Y$_{2}$ZrP$_{3}$ (I4/mmm) / r²SCAN / E$_{f}$: -1.74 eV per atom
Ag2 Mn1 O6 W1 (R3) / SevenNet-0+D3(BJ) (machine-learned potential) / lowest q = 0 optical phonon frequency ν$_{opt}$ (minus sign if imaginary): 75.95 1/cm
CsRuCl$_{6}$ (R$\bar{3}$m) / r2SCAN+rVV10 / net magnetic moment μ: 0.00 μB per atom
trivanadium tetrasulfide (C2/m) / HSE / hole effective mass along the heaviest direction: 1.1 mₑ / hole density-of-states effective mass: 0.58 mₑ / N$_{V}$ (300 K): 1.1e+19 cm^-3